With HSE06 + SOC, we obtain for CaGa2As2 (R-3m) an intrinsic Seebeck coefficient at 600 K of 50 uV/K and an intrinsic Seebeck coefficient at 900 K of 11 uV/K.